Computed values

triclinic C11H20AuClN4O [P-1] by r2SCAN+rVV10 => magnitude of the Cl quadrupole coupling constant 4.47 MHz, highest Cl NQR frequency 2.24 MHz
monoclinic NbCsOBr4 [C2] by r2SCAN+rVV10 => magnitude of the Nb quadrupole coupling constant 91.5 MHz, highest Nb NQR frequency 15.1 MHz, Vzz at the O nucleus -1.82 ×10²¹ V/m², oxygen electric field gradient (EFG) asymmetry parameter 0.33, magnitude of the O quadrupole coupling constant 1.12 MHz, highest O NQR frequency 0.330 MHz
rhombohedral AuPdMgBa [R3m] by r2SCAN meta-GGA => magnitude of the Mg quadrupole coupling constant 12.6 MHz, highest Mg NQR frequency 3.77 MHz, Vzz at the Pd nucleus 4.67 ×10²¹ V/m², palladium electric field gradient (EFG) asymmetry parameter 0.00, magnitude of the Pd quadrupole coupling constant 74.5 MHz, highest Pd NQR frequency 22.4 MHz
cubic SrGe2S5 [Fd-3m] by r2SCAN+rVV10 => magnitude of the Ge quadrupole coupling constant 25.1 MHz, highest Ge NQR frequency 4.18 MHz
tetragonal NiMgF4 [I41md] by r2SCAN+U => magnitude of the Ni quadrupole coupling constant 4.15 MHz, highest Ni NQR frequency 2.08 MHz
tetragonal Ga2Pd2Mg [P4/mbm] by r2SCAN meta-GGA => magnitude of the Pd quadrupole coupling constant 65.0 MHz, highest Pd NQR frequency 19.4 MHz, Vzz at the Ga nucleus 3.28 ×10²¹ V/m², gallium electric field gradient (EFG) asymmetry parameter 0.94, magnitude of the Ga quadrupole coupling constant 13.6 MHz, highest Ga NQR frequency 7.70 MHz
trigonal Al6GaZn8 [P-3] by r2SCAN meta-GGA => magnitude of the Al quadrupole coupling constant 4.18 MHz, highest Al NQR frequency 1.18 MHz
Ba2LuInS5 [Cmc21] by r2SCAN+rVV10 => magnitude of the In quadrupole coupling constant 220 MHz, highest In NQR frequency 34.9 MHz
monoclinic SrVO6P [P21/c] by r2SCAN meta-GGA => magnitude of the V quadrupole coupling constant 8.94 MHz, highest V NQR frequency 1.86 MHz, Vzz at the P nucleus -2.67 ×10²¹ V/m², phosphorus electric field gradient (EFG) asymmetry parameter 0.88
monoclinic Ba2InO7H7 [C2/c] by r2SCAN meta-GGA => magnitude of the In quadrupole coupling constant 164 MHz, highest In NQR frequency 26.2 MHz
monoclinic MnVO4·H2O [C2/c] by r2SCAN+U => magnitude of the V quadrupole coupling constant 2.07 MHz, highest V NQR frequency 0.417 MHz, Vzz at the H nucleus 3.30 ×10²¹ V/m², hydrogen electric field gradient (EFG) asymmetry parameter 0.09, magnitude of the H quadrupole coupling constant 0.228 MHz, highest H NQR frequency 0.176 MHz
trigonal MgSr2BaSi2O8 [P-3m1] by r2SCAN meta-GGA => magnitude of the Sr quadrupole coupling constant 27.6 MHz, highest Sr NQR frequency 4.60 MHz, Vzz at the Mg nucleus -0.185 ×10²¹ V/m², magnesium electric field gradient (EFG) asymmetry parameter 0.00, magnitude of the Mg quadrupole coupling constant 0.892 MHz, highest Mg NQR frequency 0.267 MHz